Computed values

cubic MgKBO3 (space group #198); r2SCAN; magnetic moment: 0.00 μB per formula unit